Calculated properties

ZrPd2Al3 intermetallic (space group P6/mmm) was studied in DFT-r2SCAN, where its G equals 82.3 GPa, its Young's modulus (Y) equals 208 GPa, its Poisson ratio (ν) equals 0.26, its density ρ equals 6.49 g cm⁻³, its bulk modulus under hydrostatic loading equals 145 GPa and its elastic anisotropy index Aᵁ equals 0.06. Within DFT-r2SCAN, tantalum sulfide (Ta2S) (space group Pbcm) is found to have a G of 78.2 GPa, a Young's modulus (Y) of 202 GPa, a Poisson ratio (ν) of 0.29, a density ρ of 12.4 g cm⁻³, a bulk modulus under hydrostatic loading of 158 GPa and an elastic anisotropy index Aᵁ of 0.30. Within DFT-r2SCAN, MoPt12In3 intermetallic (space group P4/mmm) is found to have a G of 77.7 GPa, a Young's modulus (Y) of 209 GPa, a Poisson ratio (ν) of 0.35, a density ρ of 18.1 g cm⁻³, a bulk modulus under hydrostatic loading of 230 GPa and an elastic anisotropy index Aᵁ of 0.25. Within DFT-r2SCAN, niobium oxide (Nb4O5) (space group P4_2/nmc) is found to have a G of 127 GPa and a Young's modulus (Y) of 325 GPa. Within r2SCAN+rVV10, magnesium tin oxide (MgSn2O5) (space group Cmcm) is found to have a G of 66 GPa and a Young's modulus (Y) of 174 GPa. CaIr (space group P63/mmc) was studied in DFT-r2SCAN, where its G equals 38 GPa and its Young's modulus (Y) equals 100 GPa. Y5InAl2 intermetallic (space group I4/mcm) was studied in DFT-r2SCAN, where its G equals 36.2 GPa, its Young's modulus (Y) equals 89.4 GPa, its Poisson ratio (ν) equals 0.24, its density ρ equals 4.56 g cm⁻³, its bulk modulus under hydrostatic loading equals 55.7 GPa and its elastic anisotropy index Aᵁ equals 0.84. Within DFT-r2SCAN, molybdenum aluminum silicide (Mo6AlSi) (space group Pm-3) is found to have a G of 139 GPa, a Young's modulus (Y) of 351 GPa, a Poisson ratio (ν) of 0.27, a density ρ of 8.82 g cm⁻³, a bulk modulus under hydrostatic loading of 250 GPa and an elastic anisotropy index Aᵁ of 0.18. Within DFT-r2SCAN, LaScGa2 (space group P4/mmm) is found to have a G of 36.3 GPa, a Young's modulus (Y) of 92.5 GPa, a Poisson ratio (ν) of 0.28, a density ρ of 5.98 g cm⁻³, a bulk modulus under hydrostatic loading of 68.5 GPa and an elastic anisotropy index Aᵁ of 2.0. Within DFT-r2SCAN, gadolinium copper gallium oxide (Gd8CuGa7O24) (space group P2_1/c) is found to have a G of 89 GPa and a Young's modulus (Y) of 232 GPa. strontium silver bismuth selenide (SrAgBiSe3) (space group P2_1/m) was studied in r2SCAN+rVV10, where its G equals 22.6 GPa, its Young's modulus (Y) equals 58.2 GPa, its Poisson ratio (ν) equals 0.29, its density ρ equals 6.58 g cm⁻³, its bulk modulus under hydrostatic loading equals 44.2 GPa and its elastic anisotropy index Aᵁ equals 0.83. LaIrSn2 intermetallic (space group Cmcm) was studied in DFT-r2SCAN, where its G equals 36.6 GPa, its Young's modulus (Y) equals 97.2 GPa, its Poisson ratio (ν) equals 0.33, its density ρ equals 9.92 g cm⁻³, its bulk modulus under hydrostatic loading equals 90.1 GPa and its elastic anisotropy index Aᵁ equals 1.3. Sc10Ge6C (space group P-31m) was studied in DFT-r2SCAN, where its G equals 71.7 GPa, its Young's modulus (Y) equals 171 GPa, its Poisson ratio (ν) equals 0.19, its density ρ equals 4.60 g cm⁻³, its bulk modulus under hydrostatic loading equals 89.4 GPa and its elastic anisotropy index Aᵁ equals 0.18. titanium thallium carbide (Ti3TlC) (space group Pm-3m) was studied in DFT-r2SCAN, where its G equals 81.7 GPa, its Young's modulus (Y) equals 209 GPa, its Poisson ratio (ν) equals 0.28, its density ρ equals 7.83 g cm⁻³, its bulk modulus under hydrostatic loading equals 155 GPa and its elastic anisotropy index Aᵁ equals 0.10. BaMoTeO5F2 (space group P2_1/c) was studied in DFT-r2SCAN, where its G equals 21.0 GPa, its Young's modulus (Y) equals 53.7 GPa, its Poisson ratio (ν) equals 0.28, its density ρ equals 5.20 g cm⁻³, its bulk modulus under hydrostatic loading equals 37.3 GPa and its elastic anisotropy index Aᵁ equals 1.6. Within DFT-r2SCAN, MnPtAl intermetallic (space group P6_3/mmc) is found to have a G of 56 GPa and a Young's modulus (Y) of 150 GPa.